DFT results

PET-MAD-S 1.6 (machine-learned potential) run on BeHg2ZnTe4 in R3m finished: softest optical mode frequency at q = 0 (negative if unstable) = 19.50 cm⁻¹
r2SCAN run on amorphous Fe0.68Co0.22B0.1 (remark: a learned potential made the glass; some cells are partly ordered) finished: volumetric mass density = 7.73 g cm⁻³